Simulation summary

When Mg2VF6 in P42/mnm is calculated with r²SCAN (remark: the magnetic order is undecided), the magnetic moment is 3.00 μB/formula unit.
We ran GGA-PBEsol on RaBaPt2 in P-6m2 and found that its magnetic moment is 0.00 μB/formula unit.
When Mg7Zr2S11 in Immm is calculated with GGA-PBEsol, the magnetic moment is 0.00 μB/formula unit.
We ran SCAN+rVV10 on HfTiCu3 in P4mm and found that its magnetic moment is 0.29 μB/formula unit.